Simulation summary

1. AgGa<sub>2</sub>Si<sub>2</sub>AsP<sub>4</sub> [P1]: r²SCAN magnetic moment 0.00 μB per formula unit
2. HfTaMn<sub>2</sub> [Cmmm]: r²SCAN (remark: another spin order may be lower) magnetic moment 0.52 μB per formula unit
3. Mg<sub>2</sub>Co<sub>2</sub>Ga [Immm]: PBEsol+SOC (remark: other calculations of this phase find no net moment) magnetic moment 1.07 μB per formula unit
4. AgMn<sub>2</sub>InTe<sub>4</sub> [I-42m]: MS0 magnetic moment 0.00 μB per formula unit
5. PdMnTe<sub>2</sub>Se<sub>2</sub> [P2/m]: r²SCAN (remark: another spin order may be lower) magnetic moment 2.98 μB per formula unit
6. NaRh<sub>3</sub>Ga<sub>2</sub> [P6/mmm]: r²SCAN magnetic moment 0.00 μB per formula unit
7. LuFeNO [P4/mmm]: rSCAN (remark: another spin order may be lower) magnetic moment 4.00 μB per formula unit
8. CuTa<sub>2</sub>O<sub>6</sub> [P-42<sub>1</sub>m]: WC (remark: another spin order may be lower) magnetic moment 1.00 μB per formula unit
9. CH2 [P21/m]: HSE06+D3 magnetic moment 0.00 μB per formula unit
10. PtAlSi [F-43m]: PBEsol magnetic moment 0.00 μB per formula unit
11. Co<sub>2</sub>NiAl [P4/mmm]: LDA (remark: other calculations of this phase find no net moment) magnetic moment 2.54 μB per formula unit
12. Ti<sub>2</sub>Nb<sub>2</sub>Re<sub>2</sub>HgBi [Pmma]: r²SCAN magnetic moment 0.00 μB per formula unit
13. V<sub>5</sub>MoGeSi [Pmm2]: r²SCAN magnetic moment 0.00 μB per formula unit
14. KPuO<sub>2</sub> [R-3m]: r²SCAN magnetic moment 5.0 μB per formula unit
15. Fe<sub>3</sub>Co<sub>3</sub>Si<sub>2</sub> [R3m]: r²SCAN magnetic moment 11.00 μB per formula unit
16. TlSrCl<sub>3</sub> [Pnma]: r2SCAN+rVV10 magnetic moment 0.00 μB per formula unit
17. KRhGeSeS<sub>3</sub> [R-3]: r²SCAN magnetic moment 0.00 μB per formula unit
18. CaZr<sub>3</sub>P<sub>4</sub> [R-3m]: r²SCAN magnetic moment 0.00 μB per formula unit
19. CaV<sub>3</sub>O<sub>8</sub> [P2<sub>1</sub>/m]: r2SCAN+U (remark: the magnetic order is undecided) magnetic moment 1.00 μB per formula unit
20. Li4IrO4 [Pmmm]: r²SCAN magnetic moment 0.00 μB per formula unit
21. TiMoNb<sub>2</sub>Co<sub>8</sub> [P3m1]: PBEsol (remark: doubtful; another spin order may be lower) magnetic moment 2.53 μB per formula unit
22. MgNiGa [Imma]: r²SCAN magnetic moment 0.00 μB per formula unit
23. Rb<sub>3</sub>Fe<sub>2</sub>Cl<sub>8</sub> [C2/m]: r2SCAN+U+rVV10 magnetic moment 0.00 μB per formula unit
24. YMg<sub>3</sub>NiSi [Cmcm]: PBE magnetic moment 0.00 μB per formula unit